Simulation summary

We ran r2SCAN on Ca2AgGe2 (space group C2/m) and found that its avg. Im ε_inter for λ from 800 to 2500 nm is 9.6. We ran r2SCAN on Sc4Co3Ni (space group P4/mmm) and found that its avg. Im ε_inter for λ from 800 to 2500 nm is 14. When Zr2TaZn (space group P4/mmm) is calculated with r2SCAN, the avg. Im ε_inter for λ from 800 to 2500 nm is 33. We ran r2SCAN on MoFeB2 (space group Amm2) and found that its avg. Im ε_inter for λ from 800 to 2500 nm is 34. We ran r2SCAN on MgRuGa2 (space group P2_1/c) and found that its avg. Im ε_inter for λ from 800 to 2500 nm is 29. We ran r2SCAN on BaMg5Ge2 (space group Immm) and found that its avg. Im ε_inter for λ from 800 to 2500 nm is 25. When VRuIr6 (space group P4/mmm) is calculated with r2SCAN, the avg. Im ε_inter for λ from 800 to 2500 nm is 81. When Pd3Au3Ga2 (space group P-62m) is calculated with r2SCAN, the avg. Im ε_inter for λ from 800 to 2500 nm is 29. We ran r2SCAN on LaRuP2 (space group P2_1/m) and found that its avg. Im ε_inter for λ from 800 to 2500 nm is 19. We ran r²SCAN+rVV10 on AgAuSn2Se4 (space group Fmm2) and found that its avg. Im ε_inter for λ from 800 to 2500 nm is 4.5. When Ti3Cu2 (space group I4/mmm) is calculated with r2SCAN, the avg. Im ε_inter for λ from 800 to 2500 nm is 31. When Sc2TiRu2 (space group Cmmm) is calculated with r2SCAN, the avg. Im ε_inter for λ from 800 to 2500 nm is 18.